formula & symmetry & method & electrical resistivity due to phonon scattering at 300 K in the direction of highest conductivity, calculated with r²SCAN [μΩ·cm] \\
\hline
V$_{5}$C$_{2}$ & No. 15 & r2SCAN meta-GGA & 47.09 \\
Zr$_{2}$BeBN & No. 166 & r2SCAN meta-GGA & 10.49 \\